[r2SCAN with HSE06 band edges] olivine-type Mg2GeS4, Li replacing Mg, site 4c at 0.23 0.25 0.5 (remark: further charges may be stable): (+/−) defect level above the top of the valence band = 0.71 eV, (+/−) defect level below the bottom of the conduction band = 2.78 eV
[DD-RSH-CAM] defect chalcopyrite Ga2ZnS4, interstitial H: (+/−) defect level above the top of the valence band = 3.01 eV, (+/−) defect level below the bottom of the conduction band = 1.14 eV
[HSE06] wurtzite AlN in P63mc, N self-interstitial adjacent to Sc replacing Al: (−/3−) defect level above the top of the valence band = 4.92 eV, (−/3−) defect level below the bottom of the conduction band = 0.68 eV
[HSE06] Cd2HgSe3 in Cc, antisite Se on the Cd sublattice, site 4a at 0.5 0.08 0.5 (remark: further charges may be stable): (2+/+) defect level above the top of the valence band = 0.21 eV, (2+/+) defect level below the bottom of the conduction band = 0.73 eV, (+/0) defect level above the top of the valence band = 0.44 eV, (+/0) defect level below the bottom of the conduction band = 0.49 eV
[HSE06] Pr4Na5Si4O16F in I-4, S replacing F (remark: further charges may be stable; 4f levels left out): (3+/+) defect level above the top of the valence band = 1.57 eV, (3+/+) defect level below the bottom of the conduction band = 4.67 eV, (+/−) defect level above the top of the valence band = 2.37 eV, (+/−) defect level below the bottom of the conduction band = 3.87 eV
[r2SCAN+rVV10 with HSE06 band edges] ZnMg4Se5 in R3m, missing Se atom, site 3a at 0 0 0.75: (2+/0) defect level above the top of the valence band = 1.54 eV, (2+/0) defect level below the bottom of the conduction band = 1.51 eV
[r2SCAN+rVV10 with HSE06 band edges] InSe3 in P1, P replacing Se, site 1a at 0.98 0.73 0.35 (remark: further charges may be stable): (+/−) defect level above the top of the valence band = 0.41 eV, (+/−) defect level below the bottom of the conduction band = 0.99 eV
[r2SCAN with HSE06 band edges] Be2Ge2AsP3 in C2, Al replacing Be: (+/0) defect level above the top of the valence band = 1.44 eV, (+/0) defect level below the bottom of the conduction band = 0.04 eV